{"compound": "NdAs2O4Cl", "space_group": "P4/mmm, no. 123", "method": "GGA-PBEsol", "electron spin polarization in an energy window around E_F [%]": 96.26, "highest spin moment of any atom [μ_B]": 2.711}
{"compound": "TiIrCoAl", "space_group": "F-43m", "system": "Cu substituting for Ir, 1 in 8", "method": "r2SCAN+rVV10", "remark": "doubtful: the average over energy may be far from the value at the Fermi level itself, and can even change the other way", "electron spin polarization in an energy window around E_F [%]": 60.45}
{"compound": "In2CoSc3", "space_group": "P4/mmm, no. 123", "system": "-1.2% biaxial strain in the (110) plane", "method": "GGA-PBEsol", "electron spin polarization in an energy window around E_F [%]": -3.47, "highest spin moment of any atom [μ_B]": 0.833, "strain energy [meV atom⁻¹]": 2.949, "average in-plane stress (tensile positive) [GPa]": -2.104}
{"compound": "Ni2PtCo", "space_group": "I-4m2, no. 119", "method": "r²SCAN", "electron spin polarization in an energy window around E_F [%]": -71.31, "highest spin moment of any atom [μ_B]": 2.057}
{"compound": "GaFe4Sc5", "space_group": "P4/mmm, no. 123", "method": "GGA-PBEsol", "electron spin polarization in an energy window around E_F [%]": -51.90, "highest spin moment of any atom [μ_B]": 1.328}
{"compound": "HfPd3", "space_group": "Pm-3m", "system": "Ti substituting for Hf, 1 in 8", "method": "rMS-RPBEl", "remark": "doubtful", "electron spin polarization in an energy window around E_F [%]": 35.19, "cell spin magnetic moment [μ_B]": 0.713, "highest spin moment of any atom [μ_B]": 0.530}
{"compound": "Co3Fe5B8", "space_group": "Cm, no. 8", "method": "r²SCAN", "remark": "doubtful", "electron spin polarization in an energy window around E_F [%]": -29.94, "highest spin moment of any atom [μ_B]": 2.081}
{"compound": "Mg6Cr", "space_group": "Fm-3m, no. 225", "method": "r²SCAN", "remark": "not the ground state; doubtful", "electron spin polarization in an energy window around E_F [%]": -39.96}